Calculated properties

ζ′-SnAu5
functional: DFT-HSE06
unit cell volume (hexagonal axes, Z = 3): 330.8 Å³

ZrZn2O4 (Cc)
functional: DFT-r2SCAN
unit cell volume: 1656 Å³
number of atoms in the cell: 140

Al3Sc4N7 (Cm)
functional: DFT-PBEsol
unit cell volume: 282.1 Å³
number of atoms in the cell: 28

AlCoIrMn (P4/nmm)
functional: DFT-PBEsol
unit cell volume (Z = 2): 99.76 Å³

AuNiSr4 (P4/mmm)
functional: rev-vdW-DF2
unit cell volume (Z = 1): 206.7 Å³

Pu2Ni2Sn (P4/mbm)
functional: DFT-PBEsol
remark: not the ground state
unit cell volume (Z = 2): 187.9 Å³

NiPd2Pt (R3m)
functional: MACE-MPA-0 (machine-learned potential)
unit cell volume (hexagonal axes, 24 atoms): 347.4 Å³

V4Cr (R-3m)
functional: MACE-MPA-0 (machine-learned potential)
unit cell volume (hexagonal axes, Z = 3): 193.3 Å³
volume per atom: 12.89 Å³

SnCu2SSe2 (Cmc2_1)
functional: r2SCAN+D3(BJ)-ATM
unit cell volume (Z = 4): 524.7 Å³

Ta5W2 (R-3m)
functional: DFT-HSE06
unit cell volume (hexagonal axes): 364.5 Å³
number of atoms in the cell: 21

Ti3Sm4O12 (R-3)
functional: DFT-r2SCAN
unit cell volume (hexagonal axes, 57 atoms): 662.9 Å³
volume per atom: 11.63 Å³

YPo (Fm-3m)
functional: DFT-r2SCAN
unit cell volume (Z = 4): 254.1 Å³
volume per atom: 31.76 Å³